cubic Cr₃Sn (space group Pm-3n, no. 223) by DFT-PBEsol => unit cell volume 106.1 Å³, number of atoms in the cell 8, volume per atom 13.26 Å³
rhombohedral AgCu₂Sb₄ (space group R-3m, no. 166) by PET-OMat-S (machine-learned potential) => volume of the conventional unit cell (hexagonal axes) 482.5 Å³, number of formula units Z 3
YSc2Ag3S6 (space group P31m) by DFT-PBEsol => volume of the conventional unit cell 248.7 Å³, number of atoms in the cell 12
rhombohedral RbLaO₂ (space group R-3m, no. 166) by DFT (r2SCAN) => volume of the unit cell (hexagonal axes) 237.2 Å³, number of atoms in the cell 12
cubic W₃Co₃C (space group Fd-3m, no. 227) by DFT (r2SCAN) => volume of the conventional unit cell 1341 Å³, number of atoms in the cell 112
CaAgCuCl4 (space group Pnma) by DFT (r2SCAN) => cell volume 675.1 Å³, number of formula units Z 4, volume per atom 24.11 Å³
rhombohedral BiMg₂InO₆ (space group R3, no. 146) by DFT (r2SCAN) => volume of the conventional unit cell (hexagonal axes, Z = 3) 352.8 Å³
RbAgF6 (space group R-3) by DFT-PBEsol => unit cell volume (hexagonal axes) 378.7 Å³, number of atoms in the cell 24